First-principles data

crystal & space group & functional & remark & formation energy per atom [eV/atom] & lab value \\
\hline
ThReCl & P-3m1 & r2SCAN+rVV10 & - & -1.1 & - \\
ZrTi2N3 & P-6m2 & GAM & - & -0.9 & - \\
BaY2Se4 & Pnma & r2SCAN+rVV10 & - & -2.3 & - \\
V12Ga3Sb & Pmmm & DFT-r2SCAN & - & -0.2 & - \\
CaH2Se2 & P-3m1 & r2SCAN+rVV10 & - & -0.9 & - \\
Zr4PdPtNi2Si4 & Pm & MACE-MPA-0 (machine-learned potential) & - & -0.8 & - \\
EuPd2P2 & I4/mmm & DFT-r2SCAN & - & -1.0 & - \\
ScRh3Ge2 & P-3m1 & DFT-r2SCAN & - & -0.8 & - \\
LaYCu2Si2 & P-3m1 & PET-MAD-S 1.6 (machine-learned potential) & - & -0.7 & - \\
ZrCu3Zn & P21/m & DFT-r2SCAN & - & -0.2 & - \\
Hf3ZrSi4O16 & P-4m2 & DFT-r2SCAN & - & -3.4 & - \\
TlYOSe & P4/nmm & r2SCAN+rVV10 & - & -2.3 & - \\
Sc2AlP & Cmcm & DFT-r2SCAN & - & -1.0 & - \\
double perovskite Ba2ErNbO6 & - & DFT-r2SCAN & - & -3.4 & - \\
Cs3UCl7 & Cm & r2SCAN+U & - & -2.2 & - \\
CsKTcF6 & P-31c & DFT-r2SCAN & - & -2.8 & - \\
Sm2Co15Ga2 & R-3m & DFT-r2SCAN & - & -0.1 & - \\
Hf4Mo2C3As3 & C2/c & DFT-r2SCAN & - & -0.8 & - \\
Ca4Ir2Rh2AlGa & C2 & optPBE-vdW & doubtful: it includes the strain energy of another functional's geometry & -0.7 & - \\
Fe2Cr3O12 & P-1 & r2SCAN+U+rVV10 & - & -1.6 & - \\
La2ScAlO6 & I4/m & DFT-r2SCAN & - & -3.8 & - \\
Ca3GeO4Cl2 & Pnma & DFT-r2SCAN & - & -2.8 & - \\
Ru2Cu3 & I4/mmm & SevenNet-l3i5 (machine-learned potential) & - & 0.3 & - \\
Hg5S4Te & I-4m2 & DFT-r2SCAN & - & -0.2 & - \\
LaY5Cl6 & Cm & rVV10 & - & -1.6 & - \\
Ni2Ge & P21/m & DFT-r2SCAN & - & -0.2 & Ni2Ge (Pnma): formation enthalpy -110.1 kJ/mol \\
C17H16O3 & P-1 & r2SCAN+rVV10 & - & -0.1 & - \\
MgPd12Al3 & P4/mmm & DFT-r2SCAN & - & -0.6 & - \\
TlSbF6 & R-3 & DFT-r2SCAN & - & -2.5 & - \\
Th3As4 & Pnma & DFT-HSE06 & - & -1.4 & - \\
PmBiO4 & C2/c & DFT-r2SCAN & - & -2.2 & - \\
Pd8CoCuIn6 & I4/mmm & DFT-PBEsol & - & -0.4 & - \\